formula	space group	theory	result
ScFeGeSe₅	#36	r²SCAN+rVV10	volume of the unit cell 799.4 Å³; number of formula units Z 4
α-quartz silica	-	BKS (force field)	volume of the unit cell 114.5 Å³; number of formula units Z 3
MgGdAsO	#129	r²SCAN	volume of the unit cell (8 atoms) 150.1 Å³
Ag₂La₆C	#14	r²SCAN	volume of the unit cell (18 atoms) 554.0 Å³
Y₆O₁₀	#12	r²SCAN	volume of the unit cell 427.8 Å³; number of atoms in the cell 32
CoS2	Pnnm	r²SCAN	volume of the unit cell (Z = 2) 86.34 Å³
NiCo₂Fe	#123	EAM (force field)	volume of the unit cell 44.81 Å³; number of atoms in the cell 4
SnHg₂Li	#123	r²SCAN	volume of the unit cell (4 atoms) 88.00 Å³; volume per atom 22.00 Å³
UNSe	#129	r²SCAN	volume of the unit cell (6 atoms) 104.3 Å³; volume per atom 17.39 Å³
Ga₂NP	#8	PET-OMat-S (machine-learned potential)	volume of the unit cell 381.8 Å³; number of formula units Z 6
Zr₃Ca₂O₈	#166	r²SCAN	volume of the unit cell (hexagonal axes, 39 atoms) 561.6 Å³; volume per atom 14.40 Å³
Zn₂Mn₃Ge₅	#11	r²SCAN	volume of the unit cell 650.4 Å³; number of formula units Z 4
ZnMg₃O₄	#139	PBE	volume of the unit cell 155.7 Å³; number of formula units Z 2
SnInAgTe₃Se	#1	PET-OMAD-S (machine-learned potential)	volume of the unit cell 221.4 Å³; number of formula units Z 1
AuAgNa₂Te₂	#187	MS0	volume of the unit cell 158.4 Å³; number of atoms in the cell 6
Te₂O₂SeS	#6	LDA	volume of the unit cell 105.6 Å³; number of atoms in the cell 6; volume per atom 17.60 Å³